HSE06 hybrid DFT predicts that scheelite SrWO4 (I41/a) has a calculated band gap of 6.17 eV. r2SCAN+rVV10 gives Rb2MgNp2Se6 (C2/m) a mean electron mass of 25.00 electron masses. r2SCAN+rVV10 gives Sr3B2Se6 (C2/c) (T = 600 K) a lattice thermal conductivity (a) of 0.74 W/(m K), a lattice thermal conductivity (b) of 0.69 W/(m K) and a lattice thermal conductivity (c) of 0.61 W/(m K). WC gives Hg3S2Se (Immm) a density of states within about 0.2 eV of the Fermi level of 0.451 states/eV per atom. r2SCAN meta-GGA predicts that Ni3Rh4 (Cm) has an elastic constant (C44) of 152 GPa, an elastic constant (C55) of 99.1 GPa, an elastic constant (C66) of 151 GPa, an elastic constant (C15) of -25.5 GPa, an elastic constant (C25) of -3.1 GPa and an elastic constant (C35) of 39.4 GPa. r2SCAN+rVV10 gives the (10-12) Y2In surface (P6_3/mmc) a surface energy of 1.27 J/m². HSE06 hybrid DFT gives Li7Nb12N24 (P-1) a volume of 12.1 Å³ per atom. r2SCAN with HSE06 band edges gives nitrogen substituting for oxygen in Zr2WO4(PO4)2 (Pbcn) (defect on 8d at 0.07, 0.35, 0.87, under the growth conditions where it forms most easily) a formation energy with Fermi level at valence band top (charge +2) of 1.62 eV, a formation energy with Fermi level at valence band top (charge +1) of 2.62 eV, a formation energy with Fermi level at valence band top (charge 0) of 3.77 eV and a formation energy with Fermi level at valence band top (charge -1) of 5.81 eV. r2SCAN+rVV10 with HSE06 band edges predicts that P42/nmc HgI2(001) on P4/nmm SnO(001) has a valence offset (film less substrate) of -1.65 eV and a conduction offset (film less substrate) of -0.120 eV. r2SCAN meta-GGA predicts that Mg3CoAl3Si2 (P-62m) has a unscreened plasma energy of free electrons of 4.72 eV, a least unscreened plasma energy over polarisations of 2.90 eV, a lowest plasmon of 16.07 eV, a sunlight absorbed by an opaque piece of 41 %, a daylight through a 10 nm film of 13 % and a width of hyperbolic range of 0.31 eV. first-order quasi-harmonic phonons in HSE06 (with r2SCAN's k-mesh correction) gives ordered Mg0.25Zn0.75O (Cm) a volume at 300 K with vibrations by HSE06 of 12.01 Å³ per atom and a share of the positive part of the expansion at 300 K that modes with a negative Grüneisen parameter cancel, by HSE06 of 15 %. r2SCAN meta-GGA predicts that Ag5AsS5 (C2/m) has an interband ε2 (3 eV) of 8.3 and an interband ε2 (5 eV) of 7.1. r2SCAN+rVV10 predicts that C8H2Cu2N12O (C2/c) has an electron density of states mass of 7.1 m_e, an effective density of conduction states at 300 K of 4.7e+20 per cm³, a distance to the next conduction band of its spin of 0.00 eV, a distance to the conduction bottom of the other spin of 3.22 eV, a hole mass of 3.8 m_e and a hole density of states mass of 5.3 m_e. HSE06 hybrid DFT gives BiCO3 (R-3m) a calculated layer band gap of 3.34 eV. SOGGA predicts that Rb2PdH4 (P42/mnm) (remark: doubtful: it includes the strain energy of another functional's geometry) has an energy of formation of -0.28 eV per atom. r2SCAN+rVV10 predicts that ordered CsI0.25Br0.75 (Cmmm) has an electrons per atom (filled shells, Cs 5p) of 6.0, a band centre from the valence band top (filled shells, Cs 5p) of -6.63 eV, an electrons per atom (filled shells, I 5p) of 5.8, a band centre from the valence band top (filled shells, I 5p) of -0.20 eV, an electrons per atom (filled shells, Br 4p) of 5.8 and a band centre from the valence band top (filled shells, Br 4p) of -0.62 eV. WC predicts that NbMoPtNi (Pmmm) has a density of states within about 0.2 eV of the Fermi level of 0.810 states/eV per atom and a mean Fermi velocity of 3.731 10⁵ m/s. r2SCAN meta-GGA predicts that Li3TiF8 (Cmcm) has an energy above hull of 48 meV/atom, a cohesive energy of 4.49 eV/atom and a density of 2.71 g/cm³. r2SCAN+rVV10 gives C15H18BrNO4S (P2_1) an electron density of states mass of 6.6 m_e, an effective density of conduction states at 300 K of 4.3e+20 per cm³, a distance to the next conduction band of 0.00 eV, a hole mass of 5.8 m_e, a hole density of states mass of 5.9 m_e and an effective density of valence states at 300 K of 3.6e+20 per cm³. r2SCAN meta-GGA predicts that Ca5In3 (P-62m) has a field gradient Vzz (In) of -12.5 ×10²¹ V/m², a field gradient's asymmetry (In) of 0.97, a quadrupole coupling size (In) of 233 MHz and a highest NQR line (In) of 35.6 MHz. r2SCAN+U gives Ba2MnO3F (P4/nmm) (T = 300 K) a median speed (heat carriers along the worst direction) of 2.0 km/s and a median lifetime (heat carriers along the worst direction) of 15 ps. r2SCAN+rVV10 predicts that Cs2RbGaSb2 (Ibam) has a field gradient Vzz (Sb) of -26.5 ×10²¹ V/m², a field gradient's asymmetry (Sb) of 0.34, a quadrupole coupling size (Sb) of 348 MHz and a highest NQR line (Sb) of 102 MHz. r2SCAN+rVV10 predicts that the (010) surface of ScInS3 (Cmc21) (ending in S over InS) has a surface energy of 0.15 J/m². r2SCAN+U gives Ruddlesden-Popper BaLa2Fe2O7 (remark: has imaginary modes) a most imaginary phonon frequency of -67 cm-1, a highest phonon frequency of 692 cm-1 and a highest longitudinal phonon frequency at gamma of 630 cm-1.